We ran r2SCAN+U on Ni1 O6 V2 (No. 162) and found that its VB1–VB2 splitting in the spin channel of the VBM is 0.00 eV.

We ran r2SCAN+U on Li2 O7 Si2 W1 (No. 2) and found that its VB1–VB2 splitting in the spin channel of the VBM is 0.48 eV.

We ran r2SCAN+U on Co1 O6 Sr3 Zn1 (No. 15) and found that its VB1–VB2 splitting in the spin channel of the VBM is 0.02 eV.

We ran r²SCAN on As1 Ba1 O5 Pd1 (No. 15) and found that its VB1–VB2 splitting in the spin channel of the VBM is 0.10 eV.

When Pm2 S6 Tl2 U1 (No. 12) is calculated with r2SCAN+rVV10, the VB1–VB2 splitting in the spin channel of the VBM is 0.00 eV.

We ran r2SCAN+U+rVV10 on K2CdVCl6 (Fm-3m) and found that its VB1–VB2 splitting in the spin channel of the VBM is 0.02 eV.

We ran r2SCAN+U on Sr3Mn2ZrO9 (P-3m1) and found that its VB1–VB2 splitting in the spin channel of the VBM is 0.01 eV.

We ran r²SCAN on Sr2CeTcO6 (P21/c) and found that its VB1–VB2 splitting in the spin channel of the VBM is 0.24 eV.

When Al1 B2 Ce1 O6 (No. 148) is calculated with r2SCAN+U, the VB1–VB2 splitting in the spin channel of the VBM is 2.52 eV and the energy spacing ΔE between the α- and β-spin valence-band tops is 2.54 eV.

We ran r2SCAN+U on Ac3 Be2 Cr1 O8 (No. 164) and found that its VB1–VB2 splitting in the spin channel of the VBM is 0.01 eV.

When MnFe2F6 (P42/mnm) is calculated with r2SCAN+U, the VB1–VB2 splitting in the spin channel of the VBM is 0.00 eV.

We ran r2SCAN+U on Cu3 Fe4 O12 Tb1 (No. 204) and found that its VB1–VB2 splitting in the spin channel of the VBM is 0.00 eV.

We ran r²SCAN on Rb2 Rh2 S6 U1 (No. 12) and found that its VB1–VB2 splitting in the spin channel of the VBM is 0.01 eV.

When Cr1 Cu1 Hf1 S4 (No. 3) is calculated with r²SCAN, the VB1–VB2 splitting in the spin channel of the VBM is 0.05 eV.

When Na2NiPtO4 (P2/m) is calculated with r2SCAN+U, the VB1–VB2 splitting in the spin channel of the VBM is 0.40 eV.

When Br2 Cl4 Cs2 W1 (No. 139) is calculated with r2SCAN+U+rVV10, the VB1–VB2 splitting in the spin channel of the VBM is 0.00 eV.

We ran r2SCAN+U on Ca1 Cr2 O4 (No. 62) and found that its VB1–VB2 splitting in the spin channel of the VBM is 0.00 eV.

We ran r²SCAN on Ca2 O5 Rh1 Sr1 (No. 71) and found that its VB1–VB2 splitting in the spin channel of the VBM is 0.01 eV.

When ilmenite-type NaMnCl₃ is calculated with r2SCAN+U, the VB1–VB2 splitting in the spin channel of the VBM is 0.00 eV.

When Fe2 Fr1 Se3 (No. 63) is calculated with r2SCAN+rVV10, the VB1–VB2 splitting in the spin channel of the VBM is 0.00 eV.

We ran r²SCAN on Rb6PuO6 (R-3) and found that its VB1–VB2 splitting in the spin channel of the VBM is 0.82 eV and its energy spacing ΔE between the α- and β-spin valence-band tops is 1.35 eV.

We ran r2SCAN+U on Cr1 F4 Sn1 (No. 15) and found that its VB1–VB2 splitting in the spin channel of the VBM is 0.00 eV.

We ran r²SCAN on Ba7Ir6O19 (C2/m) and found that its VB1–VB2 splitting in the spin channel of the VBM is 0.09 eV.

When 3R-TaS₂ (No. 160) is calculated with r2SCAN+rVV10, the VB1–VB2 splitting in the spin channel of the VBM is 0.16 eV.

When Ca1 Mn1 Se3 Sr1 (No. 63) is calculated with r2SCAN+rVV10, the VB1–VB2 splitting in the spin channel of the VBM is 0.00 eV.

We ran r2SCAN+rVV10 on Mn1 Rb1 S4 Th1 (No. 2) and found that its VB1–VB2 splitting in the spin channel of the VBM is 0.02 eV.

When Na7Co2O6 (Cc) is calculated with r2SCAN+U, the VB1–VB2 splitting in the spin channel of the VBM is 0.00 eV and the energy spacing ΔE between the α- and β-spin valence-band tops is 0.13 eV.

We ran r2SCAN+rVV10 on K2 Mn1 S4 Ti1 (No. 70) and found that its VB1–VB2 splitting in the spin channel of the VBM is 0.23 eV.

When Br8 K6 Pu1 (No. 148) is calculated with r2SCAN+rVV10, the VB1–VB2 splitting in the spin channel of the VBM is 0.00 eV.

We ran r2SCAN+U on Mn3 O8 P2 (No. 14) and found that its VB1–VB2 splitting in the spin channel of the VBM is 0.00 eV.

When Be1 H1 O5 Pu1 (No. 15) is calculated with r²SCAN, the VB1–VB2 splitting in the spin channel of the VBM is 0.11 eV.

When Mn2 Nb2 O9 Zn2 (No. 165) is calculated with r2SCAN+U, the VB1–VB2 splitting in the spin channel of the VBM is 0.00 eV.